NaI3O8 (P-4), sodium-site vacancy, 1c site (0.5, 0.5, 0), in equilibrium with the host's decomposition products | r²SCAN with HSE06 band edges | E_form (EF at midgap): 0.43 eV
GeP2 (germanium diphosphide) (Pbam), arsenic substituting for phosphorus, Wyckoff position 4h (0.11, 0.61, 0.5), at the chemical potential limit most favourable to the defect | r²SCAN+rVV10 with HSE06 band edges | E_form (EF at midgap): -0.10 eV
Au(SeO3)Cl (P-1), fluorine substituting for chlorine, chemical potentials from equilibrium with the compound's decomposition products, position 2i, (x, y, z) = (0.27, 0.2, 0.43) | r²SCAN+rVV10 with HSE06 band edges | E_form (EF at midgap): 0.36 eV
chalcopyrite GaAs0.5P0.5, gallium-site vacancy, at the defect's most favorable μ limit | r²SCAN with HSE06 band edges (remark: further charges may be stable) | E_form (EF at midgap): 2.43 eV
CsKZrS3 (C2/c), cesium antisite on the potassium site, at the defect's most favorable μ limit | r²SCAN+rVV10 with HSE06 band edges (remark: further charges may be stable) | E_form (EF at midgap): 0.46 eV
B1 lithium hydride, zinc substituting for lithium, at the defect's most favorable μ limit | r²SCAN with HSE06 band edges (remark: further charges may be stable) | E_form (EF at midgap): 1.00 eV
Sb2Se3 (antimony triselenide) (C2/m), aluminum substituting for antimony, Wyckoff position 4i (0.3, 0, 0.86), at the chemical potential limit that most favours the defect | r²SCAN+rVV10 with HSE06 band edges (remark: further charges may be stable) | E_form (EF at midgap): -0.01 eV
Sr2ZnBiP (P21/m), P vacancy, in the growth that favours it most | r²SCAN+rVV10 with HSE06 band edges (remark: further charges may be stable) | E_form (EF at midgap): 1.31 eV